Simulation summary

formula & space group & method & α(5000 nm) from DMFT [per μm] & paramagnetic gap from the DMFT optics calculation [eV] & DMFT optical conductivity integrated up to 0.5 eV, normalized to the band-structure value [%] & reflectance at a wavelength of 5000 nm from dynamical mean-field theory [%] & α$_{sol}$ (flat surface, DMFT) [%] \\
\hline
Ce2Co2Ge2C & C2/m & r2SCAN+DMFT at 600 K with a fixed double counting and no 4f levels on trivalent Ce & 29.1 & 0.0 & 97 & 87 & 48.9 \\